Calculated properties

Calculations on Sr3CaO4 [No. 65] with rigid-ion Morse (force field) yield a unit cell volume of 257.9 Å³ and a number of formula units Z of 2.
With PET-OMat-S (machine-learned potential), we obtain for TiVO4 [No. 119] a unit cell volume (Z = 2) of 139.3 Å³.
With r²SCAN, we obtain for MnAuZn [No. 189] a unit cell volume (9 atoms) of 143.2 Å³ and a volume per atom of 15.91 Å³.
With r²SCAN, we obtain for EuTa6O16 [Amm2] a unit cell volume of 589.7 Å³ and a number of atoms in the cell of 46.
Calculations on HfZr2N [No. 36] with r²SCAN yield a unit cell volume (16 atoms) of 285.9 Å³.
With r2SCAN+U+rVV10, we obtain for Fe3(HPO4)(H2PO4)(OH)6 [No. 8] a unit cell volume (Z = 2) of 513.0 Å³.
Calculations on AlNb8B7O32 [No. 121] with r2SCANh yield a unit cell volume of 865.0 Å³, a number of atoms in the cell of 96 and a volume per atom of 9.010 Å³.
With WC, we obtain for Sr2TiNbO6 [No. 123] a unit cell volume (10 atoms) of 124.9 Å³.
With r2SCAN+rVV10, we obtain for V5Pd [No. 12] a unit cell volume of 159.9 Å³, a number of atoms in the cell of 12 and a volume per atom of 13.33 Å³.
With rSCAN, we obtain for cubic perovskite CsCdF3 [No. 221] a unit cell volume of 88.88 Å³, a number of formula units Z of 1 and a volume per atom of 17.78 Å³.
With PBE+U, we obtain for rhodochrosite (MnCO3) [R-3c] a unit cell volume (hexagonal axes) of 319.9 Å³ and a number of formula units Z of 6.
Calculations on GaAlP2 [No. 8] with MACE-MPA-0 (machine-learned potential) yield a unit cell volume of 502.4 Å³ and a number of formula units Z of 6.
Calculations on La2AgAuGa4 [No. 38] with r2SCAN+rVV10+SOC yield a unit cell volume (Z = 2) of 332.1 Å³ and a volume per atom of 20.76 Å³.
With r2SCAN+rVV10, we obtain for MgZr2CF4 [R-3m] a unit cell volume (hexagonal axes) of 575.5 Å³, a number of atoms in the cell of 48 and a volume per atom of 11.99 Å³.
Calculations on ordered Mo0.5W2.5FeS4 [No. 1] with GGA-PBEsol yield a unit cell volume of 256.8 Å³ and a number of atoms in the cell of 16.
With r²SCAN, we obtain for MoP [No. 109] a unit cell volume of 115.6 Å³, a number of atoms in the cell of 8 and a volume per atom of 14.45 Å³.
With GGA-PBEsol, we obtain for BaSO4 [No. 63] a unit cell volume (Z = 4) of 401.0 Å³.
Calculations on ordered Ca0.5Sr0.5TiO3 [No. 123] with GGA-PBEsol yield a unit cell volume (10 atoms) of 115.7 Å³.
With r²SCAN, we obtain for Co3Ni2 [No. 166] a unit cell volume (hexagonal axes) of 159.8 Å³ and a number of atoms in the cell of 15.
With r²SCAN, we obtain for ThMn12-type TiBe12 a unit cell volume of 222.6 Å³, a number of atoms in the cell of 26 and a volume per atom of 8.560 Å³.
With r2SCAN+U, we obtain for PbUCl6 [No. 163] a unit cell volume (Z = 2) of 505.8 Å³ and a volume per atom of 31.61 Å³.
With r²SCAN, we obtain for Al2GeSe [No. 122] a unit cell volume (Z = 4) of 378.4 Å³.
Calculations on NaSb [No. 14] with GGA-PBE yield a unit cell volume of 485.8 Å³ and a number of atoms in the cell of 16.
Calculations on Sr2CaTeO6 [No. 148] with r²SCAN yield a unit cell volume (hexagonal axes) of 418.5 Å³ and a number of atoms in the cell of 30.
Calculations on Ti2GeSi3 [C2] with GGA-PBEsol yield a unit cell volume of 171.1 Å³ and a number of formula units Z of 2.
Calculations on ordered InP0.6As0.4 [No. 119] with LDA yield a unit cell volume of 511.8 Å³ and a number of atoms in the cell of 20.
With rVV10, we obtain for SnPtS3Se [No. 8] a unit cell volume (24 atoms) of 536.7 Å³.
With BEEF-vdW, we obtain for YH2S2Cl [P21/m] a unit cell volume (Z = 2) of 236.6 Å³.
Calculations on CsNaY3(O2)F9 [No. 40] with r2SCAN+rVV10 yield a unit cell volume (Z = 4) of 995.2 Å³.
Calculations on Pb3Hg2Te5 [C2/m] with MACE-MPA-0 (machine-learned potential) yield a unit cell volume of 664.4 Å³ and a number of atoms in the cell of 20.
With vdW-DF-C09, we obtain for ordered Zr0.5Ti0.5S2Br1.5Cl0.5 [No. 1] a unit cell volume of 238.0 Å³, a number of atoms in the cell of 10 and a volume per atom of 23.80 Å³.
With GGA-PBEsol, we obtain for ZrRuSi [No. 62] a unit cell volume (Z = 4) of 189.7 Å³.